At the DFT-r2SCAN level, Hf2 N4 Zr1 (Cmcm) (at 600 kelvin) shows a median speed of heat-carrying phonons along the lowest-κ direction of 1.9 km/s and a median lifetime of the phonons responsible for heat conduction along the hardest heat-flow direction of 3.6 ps.

At the r2SCAN+rVV10 level, Ge1 Pa2 S6 (Pnnm) shows a first-neighbor distance r(Ge–S) of 2.63 Å and a first-neighbor distance r(Pa–S) of 2.64 Å.